HSE06 run on monoclinic Ba2B6O13H4 (P21, no. 4) finished: calculated smallest direct band-gap energy E_g,dir = 7.23 eV, calculated band gap including spin-orbit coupling = 7.23 eV